Calculated properties

NbRuCoPt (space group Pmmm, no. 47) was studied in MACE-MPA-0 (machine-learned potential), where its unit cell volume equals 57.65 Å³ and its number of atoms in the cell equals 4. Fe2P-type dipalladium silicide was studied in DFT-LDA, where its unit cell volume (Z = 3) equals 122.0 Å³. NbBO4 (space group I41/amd) was studied in r2SCAN meta-GGA, where its unit cell volume equals 213.1 Å³ and its number of formula units Z equals 4. Within r2SCAN meta-GGA, CaLaPdGa (space group Amm2) is found to have a unit cell volume (8 atoms) of 207.4 Å³ and a volume per atom of 25.93 Å³.